DFT results

Task: estimate the SevenNet-0+D3(BJ) (machine-learned potential) result for Hf$_{2}$N$_{2}$Se (P-3m1).
Answer: volume of the conventional unit cell (Z = 1) 73.73 Å³ and volume per atom 14.75 Å³

Q: What does r2SCAN+rVV10 give for In$_{6}$P$_{2}$AsSb$_{3}$ (P3m1)?
A: The volume of the conventional unit cell is 364.7 Å³, the number of atoms in the cell is 12 and the volume per atom is 30.39 Å³.